formula; symmetry; method; result
Ag12Zn3Sn; P4/mmm; r²SCAN; volume of the conventional unit cell (Z = 1) 273.0 Å³
RuRh; P4/mmm; optB86b-vdW; "unit cell volume 27.31 Å³; number of formula units Z 1; volume per atom 13.65 Å³"